Calculated properties

Task: estimate the DFT (r2SCAN) result for UBN [Cmcm].
Answer: E_form -1.22 eV per atom

Q: What does DFT (r2SCAN) give for the Ba-Co-Ga compound BaCoGa2 [Cmcm]?
A: The E_form is -0.27 eV per atom.

Task: estimate the DFT (r2SCAN) result for Hf3ZrC4 [Pm-3m].
Answer: E_form -1.06 eV per atom

Q: What does r²SCAN+rVV10 give for Ba3GdInS6 [R-3c]?
A: The E_form is -2.13 eV per atom.

Q: What does DFT (r2SCAN) give for Mg3ScAlN4 [P21/c]?
A: The E_form is -1.32 eV per atom.

Task: estimate the DFT (r2SCAN) result for calcium carbide (CaC2) [I4/mmm].
Answer: E_form -0.14 eV per atom
As measured, CaC2 (I4/mmm) has a formation enthalpy of -59.8 kJ/mol (C11, 298 K).

Task: estimate the r²SCANh result for the calcium hafnium titanium oxide Ca8HfTi15O40 [Cm].
Answer: E_form -3.42 eV per atom

Task: estimate the r²SCAN+rVV10 result for the palladium platinum telluride PdPt4Te8 [R-3m].
Answer: E_form -0.35 eV per atom

Task: estimate the SCAN result for gallium monoxide (GaO) [P63mc].
Answer: E_form -1.07 eV per atom

Task: estimate the r²SCAN+rVV10 result for Tl4GeSe4 [C2/c].
Answer: E_form -0.46 eV per atom

Task: estimate the hybrid DFT (HSE06) result for BaAu2GaGe [I-4m2].
Answer: E_form -0.50 eV per atom

Task: estimate the r²SCAN+rVV10 result for the indium gallium fluoride In2GaF5 [C2/c].
Answer: E_form -2.38 eV per atom

Task: estimate the r²SCAN+rVV10 result for the vanadium titanium tin carbide VTiSn2C4 [P3m1].
Answer: E_form 0.38 eV per atom

Q: What does hybrid DFT (HSE06) give for the Mn-Fe-Ni compound MnFe3Ni8 [Fmmm] (remark: doubtful: it includes the strain energy of another functional's geometry)?
A: The E_form is -0.16 eV per atom.

Q: What does DFT (r2SCAN) give for the Mg-Cu-Zn compound MgCu3Zn3 [P63/m]?
A: The E_form is -0.09 eV per atom.

Q: What does PET-OMat-S (machine-learned potential) give for Pb2Sn3SeTe4 [C2/m]?
A: The E_form is -0.37 eV per atom.

Q: What does DFT (r2SCAN) give for CsMg(BF4)3 [R3c]?
A: The E_form is -3.28 eV per atom.

Task: estimate the PET-MAD-S 1.6 (machine-learned potential) result for the tantalum titanium silicide TaTiSi2 [Pmn21].
Answer: E_form -0.66 eV per atom

Task: estimate the r²SCAN+rVV10 result for GeICl3 [P21/m].
Answer: E_form -0.93 eV per atom

Q: What does rev-vdW-DF2 give for Ba2TlNbO6 [C2/m] (remark: doubtful: it includes the strain energy of another functional's geometry)?
A: The E_form is -2.53 eV per atom.

Task: estimate the DFT (r2SCAN) result for the Zn-Ga compound Zn5Ga6 [C2/m].
Answer: E_form 0.09 eV per atom

Task: estimate the DFT (LDA) result for silicon dichloride (SiCl2) [Pnma].
Answer: E_form -1.13 eV per atom

Task: estimate the DFT (LDA) result for Ca2LiNS [P4/mmm].
Answer: E_form -1.62 eV per atom

Task: estimate the DFT-PBEsol result for ordered Cd0.25Mg0.75O [P-4m2].
Answer: E_form -2.21 eV per atom